DFT results

1. Mg2Si [Cmc21]: PBE D_calc 2.11 g/cm^3, cohesive energy per atom 2.57 eV/atom, total DOS at the Fermi energy 0.25 per eV per atom [experimental value: Mg2Si (antifluorite, Fm-3m): density 1.99 g/cm³]
2. ZrTeBr6 [#5]: optB86b-vdW D_calc 4.17 g/cm^3
3. La2CuAuGa4 [Amm2]: r2SCAN D_calc 8.01 g/cm^3, ΔE vs. competing phases 24 meV per atom, cohesive energy per atom 4.01 eV/atom, total DOS at the Fermi energy 0.53 per eV per atom
4. Rb2TeI6 [Fm-3m]: r²SCAN+rVV10 D_calc 4.53 g/cm^3, cohesive energy per atom 2.31 eV/atom
5. NaLiCO3 (lithium sodium carbonate) [#174]: r2SCAN D_calc 2.32 g/cm^3, ΔE vs. competing phases -2 meV per atom, cohesive energy per atom 5.08 eV/atom
6. sodium lithium calcium phosphide (Na2Li2CaP2) [#166]: r2SCAN D_calc 1.97 g/cm^3, ΔE vs. competing phases 25 meV per atom, cohesive energy per atom 2.84 eV/atom
7. bismuth scandium telluride (BiSc4Te3) [#187], nonmagnetic calculation: r2SCAN D_calc 6.09 g/cm^3, cohesive energy per atom 4.38 eV/atom, total DOS at the Fermi energy 0.525 per eV per atom
8. RbAu (rubidium auride) [#63]: r2SCAN D_calc 6.51 g/cm^3, ΔE vs. competing phases -13 meV per atom, cohesive energy per atom 2.41 eV/atom [experimental value: RbAu (CsCl type, Pm-3m): density 6.78 g/cm³]